{"compound": "Au3Cu3In2Sn", "space_group": "P3m1, #156", "method": "GGA-PBE", "cell volume (Z = 1) [Å³]": 176.3, "volume per atom [Å³]": 19.58}
{"compound": "HoTmAg2Te4", "space_group": "Cmm2", "method": "r2SCAN+rVV10", "volume of the unit cell (16 atoms) [Å³]": 456.8}
{"compound": "Sc4AsTe3Se", "space_group": "Cm, #8", "method": "r²SCAN", "conventional cell volume [Å³]": 464.6, "number of formula units Z": 2}
{"compound": "ZnAl2GeO6", "space_group": "P-3m1, #164", "method": "MACE-MPA-0+D3(BJ) (machine-learned potential)", "volume of the conventional unit cell [Å³]": 103.7, "number of atoms in the cell": 10}
{"compound": "TaMoN", "space_group": "P4/nmm, #129", "method": "r2SCAN+SOC", "conventional cell volume (6 atoms) [Å³]": 73.96}
{"compound": "PbSi6C7", "space_group": "I-4m2, #119", "method": "PET-OMat-S (machine-learned potential)", "cell volume V [Å³]": 320.3, "number of formula units Z": 2, "volume per atom [Å³]": 11.44}
{"compound": "V3CuAg", "space_group": "Cmcm", "method": "N12", "unit cell volume (Z = 4) [Å³]": 272.4}
{"compound": "YAl(BO3)2", "space_group": "R-3, #148", "method": "r²SCAN", "cell volume V (hexagonal axes, 30 atoms) [Å³]": 291.9}
{"compound": "monoclinic Cu2GeS3", "space_group": "Cc", "method": "vdW-DF3-opt2", "volume of the conventional unit cell (24 atoms) [Å³]": 444.0}
{"compound": "ZrAg5Ga", "space_group": "P4/mmm, #123", "method": "SCAN+rVV10", "unit cell volume (Z = 1) [Å³]": 129.5}
{"compound": "As2Se3", "space_group": "R-3m, #166", "method": "PET-OMAD-S+D3(BJ) (machine-learned potential)", "unit-cell volume (hexagonal axes, 15 atoms) [Å³]": 318.3}
{"compound": "Sn3Se", "space_group": "Pmm2, #25", "method": "rMS-RPBEl", "cell volume (4 atoms) [Å³]": 112.1}